{"compound": "Ga1 Y1 Zn1", "space_group": "Imm2, #44", "method": "r2SCAN", "interband part of Im ε(ω) at a photon energy of 3 eV": 11, "interband part of Im ε(ω) at a photon energy of 5 eV": 10}
{"compound": "Ba1 Bi1 Pd3", "space_group": "Imma, #74", "method": "r2SCAN+rVV10", "interband part of Im ε(ω) at a photon energy of 3 eV": 9.3, "interband part of Im ε(ω) at a photon energy of 5 eV": 4.5}
{"compound": "Ga12 Ni1 Y4", "space_group": "Im3̄m, #229", "method": "r2SCAN", "interband part of Im ε(ω) at a photon energy of 0.5 eV": 121, "interband part of Im ε(ω) at a photon energy of 0.75 eV": 68, "interband part of Im ε(ω) at a photon energy of 1 eV": 61, "interband part of Im ε(ω) at a photon energy of 1.25 eV": 51, "interband part of Im ε(ω) at a photon energy of 1.5 eV": 35, "interband part of Im ε(ω) at a photon energy of 2 eV": 33}
{"compound": "Er2 Rh3 Si1", "space_group": "R3̄m, #166", "method": "r2SCAN", "interband part of Im ε(ω) at a photon energy of 3 eV": 15, "interband part of Im ε(ω) at a photon energy of 5 eV": 8.7}
{"compound": "Ag1 Sn3 Y2", "space_group": "Fmmm, #69", "method": "r2SCAN", "interband part of Im ε(ω) at a photon energy of 3 eV": 15, "interband part of Im ε(ω) at a photon energy of 5 eV": 6.9}
{"compound": "Al2 La2 Pd3", "space_group": "Cmcm, #63", "method": "r2SCAN", "interband part of Im ε(ω) at a photon energy of 0.5 eV": 70, "interband part of Im ε(ω) at a photon energy of 0.75 eV": 39, "interband part of Im ε(ω) at a photon energy of 1 eV": 31, "interband part of Im ε(ω) at a photon energy of 1.25 eV": 26, "interband part of Im ε(ω) at a photon energy of 1.5 eV": 21, "interband part of Im ε(ω) at a photon energy of 2 eV": 15}
{"compound": "Cu4 In1", "space_group": "I4/m, #87", "method": "r2SCAN", "interband part of Im ε(ω) at a photon energy of 0.5 eV": 16, "interband part of Im ε(ω) at a photon energy of 0.75 eV": 4.9, "interband part of Im ε(ω) at a photon energy of 1 eV": 2.2, "interband part of Im ε(ω) at a photon energy of 1.25 eV": 1.2, "interband part of Im ε(ω) at a photon energy of 1.5 eV": 0.82, "interband part of Im ε(ω) at a photon energy of 2 eV": 0.97}
{"compound": "La3 Ni4 Zn7", "space_group": "C2/m, #12", "method": "r2SCAN", "interband part of Im ε(ω) at a photon energy of 3 eV": 12, "interband part of Im ε(ω) at a photon energy of 5 eV": 5.9}